First-principles data

Crystal & Space group & Functional & Formation energy per atom [eV/atom] \\
\hline
Ni$_2$CoP$_2$O$_8$ & P2$_1$/c, no. 14 & r2SCAN+U & -2.01 \\
Ga$_3$La$_4$ & R$\bar{3}$, no. 148 & r²SCAN & -0.53 \\
Ni$_5$Si$_2$P$_3$ & Pbca, no. 61 & r²SCAN & -0.45 \\
NiSeO4 & Cmcm & r2SCAN+U & -0.99 \\